DFT results

## HfSnSb in P4/nmm, tetragonal
r²SCAN results
interband ε2 (3 eV): 20
interband ε2 (5 eV): 13

## LiMoFeAl in F-43m, cubic
r²SCAN results
reflectance (450 nm): 59 %
reflectance (550 nm): 63 %
reflectance (633 nm): 66 %
reflectance (650 nm): 66 %

## Cs2TeO4 (cesium tellurate) in I4/mmm, tetragonal, with the lattice vectors of Rb2TeO4
SCAN+rVV10 results
calculated band gap: 1.77 eV

## PdBi2 in Fm-3m, cubic
r2SCAN+rVV10 results
states at the Fermi level per eV per atom of its element (Pd 4d): 0.18
states at the Fermi level per eV per atom of its element (Bi 6s): 0.054
states at the Fermi level per eV per atom of its element (Bi 6p): 0.33

## BaCr2O4 in Pmmn, orthorhombic
r2SCAN+U results
net moment: 0.00 μB per atom

## Si (110) contacted by Er2Pt
r2SCAN with HSE06 band edges results
remark: this method failed its lab check; 4f levels left out
electron barrier: 0.43 eV
hole barrier: 0.69 eV

## IrAg2CuAl4 in P3m1, trigonal
PET-MAD-S 1.6 (machine-learned potential) results
energy of formation: -0.30 eV per atom

## BaMnRhO6 in P312, trigonal
r²SCAN results
field gradient Vzz (Ba): -11.7 ×10²¹ V/m²
field gradient's asymmetry (Ba): 0.00
quadrupole coupling size (Ba): 67.0 MHz
highest NQR line (Ba): 33.5 MHz
field gradient Vzz (Mn): 1.08 ×10²¹ V/m²
field gradient's asymmetry (Mn): 0.00

## Ba0.5Pb0.5Sn0.75Ti0.25O3/BaHfxSn1−xO3 (x = 0.5) heterojunction on a (001) Ba0.5Pb0.5Sn0.75Ti0.25O3 substrate
a dielectric-dependent hybrid + SOC results
hole barrier from the first layer into the second: 0.605 eV
calculated first layer's gap: 3.966 eV
calculated second layer's gap: 6.828 eV

## CaMgAuIn in C2/m, monoclinic
r²SCAN results
unscreened plasma energy of free electrons: 4.29 eV
least unscreened plasma energy over polarisations: 3.84 eV
lowest plasmon: 10.48 eV
plasmonic quality −ε1/ε2 at 633 nm: 0.16
sunlight absorbed by an opaque piece: 36 %
daylight through a 10 nm film: 22 %

## Sr5Ca2Zn in Pbam, orthorhombic
r²SCAN results
states at the Fermi level: 0.79 per eV per atom

## Ta5Nb4Pd2 in C2/m, monoclinic
r²SCAN results
energy of formation: -0.11 eV per atom

## Zr3FeGe2 in Pnma
r²SCAN results
resistivity times mean free path along worst axis: 45.4 ×10⁻¹⁶ Ω m²

## Sc2OBr3 in C2/m, monoclinic
r2SCAN+rVV10 shifted to the HSE06 gap results
refractive index at 589 nm (at 10° from a): 1.08
refractive index at 589 nm (along b): 2.62
refractive index at 589 nm (nearly perpendicular to the ab plane): 3.09

## Fe2Co3 in R-3m, rhombohedral
r²SCAN results
mean interband ε2 from 800 to 2500 nm: 20

## ZnGa2Te4 in P-42m, electrons
HSE06 + SOC results
Seebeck coefficient at 900 K (doping 1e+18 per cm³): -563 μV/K
Seebeck coefficient at 900 K (doping 1e+19 per cm³): -370 μV/K
Seebeck coefficient at 900 K (doping 1e+20 per cm³): -191 μV/K